DFT results

Ni2PdPt9 in P4/mmm
functional: DFT-r2SCAN
cell volume per atom: 14.6 Å^3/atom

rhombohedral Pb₂SnCdTe₄ in R3m, ordered R3m structure with 30% unlike-atom pairs
functional: GW (G₀W₀@r2SCAN)
calculated energy band gap: 0.34 eV

monoclinic HgHfO₃ in P2₁/m, (100) face
functional: the study of adsorption in HSE06 (starting from r2SCAN's structures)
HSE06 adsorption energy of OH: 2.34 eV

rhombohedral BaMg₃(CO₃)₄ in R32, oxygen vacancy, 18f (0.01, 0.22, 0.2)
functional: DD-RSH-CAM
remark: further charges may be stable
(2+/0) transition level above the valence band: 4.76 eV
(2+/0) transition level below the conduction band: 5.06 eV
(0/-) acceptor level above the valence band: 7.63 eV
(0/-) acceptor level below the conduction band: 2.19 eV

monoclinic Tl₃AlCr₂Se₆ in C2/m
functional: DFT-HSE06
calculated energy band gap: 0.00 eV

α-BaZn₂As₂, iron atom occupying a zinc lattice site, Wyckoff position 4c at (0.1, 0.25, 0.05)
functional: r2SCAN with HSE06 band edges
remark: further charges may be stable
number of unpaired electrons (q = +1): 5
number of unpaired electrons (q = 0): 4
number of unpaired electrons (q = -1): 3

orthorhombic CsLuCdTe₃ in Cmcm, (010) face
functional: DFT-r2SCAN
surface ionization energy: 2.73 eV

monoclinic CaAl₂SiO₆ in Cc, mobile electrons
functional: r2SCAN+SOC
300 K Seebeck coefficient when doped to 1e+18 carriers per cubic centimeter: -390 uV/K
300 K Seebeck coefficient when doped to 1e+19 carriers per cubic centimeter: -201 uV/K
300 K Seebeck coefficient when doped to 1e+20 carriers per cubic centimeter: -62 uV/K

Y4Ni4Al in C2/m
functional: DFT-r2SCAN
calculated energy band gap: 0.00 eV

BaCa2Sn in Cmcm
functional: DFT-HSE06
remark: doubtful: it includes the strain energy of another functional's geometry
enthalpy of formation: -0.52 eV/atom

monoclinic As₂TeS₂ in Cc
functional: optB86b-vdW
calculated energy band gap: 0.53 eV

monoclinic Rb₂ThCl₈ in C2/m
functional: r2SCAN+rVV10
energy above the hull (EAH): 73 meV/atom
cohesion energy: 3.72 eV/atom
mass density: 3.10 g/cm³
E_form (SOC): -2.040 eV/atom

monoclinic RbBe₂P₃O₁₀ in C2/c, aluminum atom occupying a beryllium lattice site, at the chemical potential limit most favorable to the defect
functional: r2SCAN with HSE06 band edges
defect formation energy ΔHD,q (q = +1, EF = EV): -3.02 eV
defect formation energy ΔHD,q (q = 0, EF = EV): 3.24 eV
defect formation energy ΔHD,q (q = -1, EF = EV): 7.66 eV

MgMnScO4 in R3m
functional: DFT-r2SCAN
enthalpy of formation: -2.96 eV/atom

trigonal BiCoPtO₆ in P-31c
functional: r2SCAN+U
electronic DOS at the Fermi energy: 0.31 per eV per atom

monoclinic rhodium(III) bromide in C2/m
functional: r2SCAN+rVV10
rms displacement u_rms of Rh along [100] at T = 298 K: 0.091 angstrom
root-mean-square displacement of rhodium atoms along b at 298 K: 0.093 angstrom
root mean square atomic displacement (Rh, ∥ c, 298 K): 0.111 angstrom
rms displacement u_rms of Br along [100] at T = 298 K: 0.116 angstrom
root-mean-square displacement of bromine atoms along b at 298 K: 0.117 angstrom
root mean square atomic displacement (Br, ∥ c, 298 K): 0.128 angstrom